DFT results

compound & symmetry & theory & result \\
\hline
1L-MgCl$_{2}$/1L-CdPSe$_{3}$ & - & HSE06 with r²SCAN's spin-orbit shift & calculated E$_{g}$(bottom layer) 2.37 eV; calculated E$_{g}$(top layer) 7.44 eV \\
BaAu2 & P6/mmm & r2SCAN meta-GGA & electronic density of states at the Fermi level N(E$_{F}$) 0.29 per eV per atom \\
Ag$_{5}$Zn$_{2}$Ga$_{2}$ & No. 2 & r2SCAN meta-GGA & colour parameter L* 90; CIELAB a* 0.00; CIELAB yellow-blue coordinate b* 2; C*$_{ab}$ 2 \\
Ba3ScP3 & P21/c & r²SCAN+rVV10 & band gap pressure coefficient -17.2 meV/GPa; calculated change in band gap per unit volumetric strain 0.67 eV; calculated logarithmic volume derivative of the minimum direct bandgap 0.71 eV; inverse volume compressibility 39.1 GPa \\